First-principles data

HSE06 gives NiPdSi$_4$ [No. 123] (remark: doubtful: it includes the strain energy of another functional's geometry) an energy of mixing from NiSi2 and PdSi2 in the Fm-3m structure of 15.35 meV/atom.